Within r2SCAN+U, Cr1 Cs2 F6 V1 (C2/m) is found to have a volume of the conventional unit cell of 375.0 Å³ and a number of formula units Z of 2. Within DFT (PBEsol), Cu2 Ni1 Pd5 Pt4 (I4/mmm) is found to have a unit-cell volume of 332.9 Å³ and a number of formula units Z of 2. Within r2SCAN meta-GGA, As1 O4 Pm1 (I4₁/amd) is found to have a volume of the unit cell (Z = 4) of 337.2 Å³. Cd1 Sn1 Yb1 (P6̄2m) was studied in DFT (PBEsol), where its cell volume V equals 222.8 Å³ and its number of atoms in the cell equals 9. Within DFT (PBE), O4 Sn1 V1 (I4₁md) is found to have a unit cell volume of 272.2 Å³ and a number of formula units Z of 4. Within DFT (PBEsol), Cu1 Fe1 Zr3 (C2/m) is found to have a cell volume (Z = 4) of 356.8 Å³ and a volume per atom of 17.84 Å³. Within DFT (PBE), S4 Sn1 Zr1 (I4̄m2) is found to have a unit-cell volume (Z = 2) of 317.1 Å³. Within vdW-DF2, L21 Ru₂MnGa is found to have a cell volume (16 atoms) of 230.9 Å³. Within DFT-LDA, C1 Fe2 Ga2 Y1 (P4/mmm) is found to have a unit-cell volume (6 atoms) of 77.48 Å³ and a volume per atom of 12.91 Å³. Ge1 In1 K1 O6 Si1 (C2) was studied in DFT-LDA, where its cell volume (40 atoms) equals 500.4 Å³. Within MACE-MPA-0+D3(BJ) (machine-learned potential), Al3 As3 Ga2 Sb2 (Imm2) is found to have a unit-cell volume (20 atoms) of 500.7 Å³. Within BLYP, Ir4 P4 S1 Te3 (R3) is found to have a unit-cell volume (hexagonal axes) of 694.3 Å³ and a number of formula units Z of 3.